Simulation summary

AlCu4Ni2 (R3m) was studied in LDA (remark: doubtful), where its spin polarization P close to the Fermi level equals -18.47 %.
Within r2SCAN, Zn2Sn3O8 (C2/m) (at 600 K) is found to have a median vg (heat carriers, highest-κ direction) of 2.7 km s⁻¹ and a median phonon scattering time for heat-carrying modes in the direction of best heat conduction of 18 ps.